When Ni3Se4 (space group Fd-3m) (double counting: fixed, kelvin: 600) is calculated with PBEsol+DMFT at 600 K with a fixed double counting, the magnetic-ion character at the poorer band edge in DMFT, set to 0 if gapless or if a wide band determines the gap is 0.0 % and the electronic heat capacity coefficient by DMFT is 15.4 mJ/(mol K²). We ran PBEsol+DMFT at 600 K with a fixed double counting on AgV3S6 (space group #157) (double counting: fixed, kelvin: 600) and found that its magnetic-ion character at the poorer band edge in DMFT, set to 0 if gapless or if a wide band determines the gap is 0.0 % and its electronic heat capacity coefficient by DMFT is 50 mJ/(mol K²). When Ti6HCl12 (space group R-3) (double counting: following, kelvin: 600) is calculated with PBEsol+DMFT at 600 K, the magnetic-ion character at the poorer band edge in DMFT, set to 0 if gapless or if a wide band determines the gap is 0.0 % and the electronic heat capacity coefficient by DMFT is 87 mJ/(mol K²). When NiRh2Se4 (space group #12) is calculated with PBEsol+DMFT at 600 K with a fixed double counting, the magnetic-ion character at the poorer band edge in DMFT, set to 0 if gapless or if a wide band determines the gap is 0.0 % and the electronic heat capacity coefficient by DMFT is 16.1 mJ/(mol K²).